DFT results

Within HSE06 + SOC, a CdS0.25Se0.375Te0.375/MgS0.0625Se0.375Te0.5625 heterostructure, pseudomorphic on CdSe0.75Te0.25(001) is found to have a ΔEc (MgS0.0625Se0.375Te0.5625 relative to CdS0.25Se0.375Te0.375) of 1.220 eV, a ΔEv (CdS0.25Se0.375Te0.375 relative to MgS0.0625Se0.375Te0.5625) of 0.461 eV, a calculated bandgap of CdS0.25Se0.375Te0.375 of 1.183 eV and a calculated bandgap of MgS0.0625Se0.375Te0.5625 of 2.864 eV.